Simulation summary

WMo$_{2}$S$_{5}$Te (P3m1), (0001) plane strained biaxially by +0.5% by HSE06+D3(BJ) => strain energy 0.744 meV atom⁻¹, average in-plane normal stress (+ tensile, − compressive) 1.514 GPa
SnZn$_{4}$Se$_{5}$ (Imm2), (001) plane strained biaxially by +0.5% by PBEsol => strain energy 0.191 meV atom⁻¹, average in-plane normal stress (+ tensile, − compressive) 0.248 GPa
Sc$_{4}$SbTe$_{4}$ (C2/m), uniaxial [001] strain of +2% by PET-OMAD-S (machine-learned potential) => strain energy 1.645 meV atom⁻¹, uniaxial stress (tension positive) 1.045 GPa
chalcopyrite CGSe, (100) plane strained biaxially by -0.5% by PET-OMat-S (machine-learned potential) => strain energy 0.283 meV atom⁻¹, average in-plane normal stress (+ tensile, − compressive) -0.391 GPa
ramsdellite titanium(IV) oxide (Pnma), +2% (100) biaxial strain, out-of-plane dimension fixed by SevenNet-0 (machine-learned potential) => strain energy 6.547 meV atom⁻¹, average in-plane normal stress (+ tensile, − compressive) 4.301 GPa
KAgF$_{2}$ (P6$_{3}$/mmc), (11-20) plane strained biaxially by +1.5% by PET-OMat-S (machine-learned potential) => strain energy 1.489 meV atom⁻¹, average in-plane normal stress (+ tensile, − compressive) 0.925 GPa
ScRuZn5 (P4/mmm), +2.4% biaxial strain in the (001) plane by MACE-MPA-0 (machine-learned potential) (remark: doubtful: it relaxed to a cell whose proportions differ from the given one's by over 8%) => strain energy 3.700 meV atom⁻¹, average in-plane normal stress (+ tensile, − compressive) 1.475 GPa
smithsonite (zinc(II) carbonate), -3% (11-20) biaxial strain, out-of-plane dimension fixed by PET-MAD-S 1.6 (machine-learned potential) => strain energy 16.50 meV atom⁻¹, average in-plane normal stress (+ tensile, − compressive) -10.19 GPa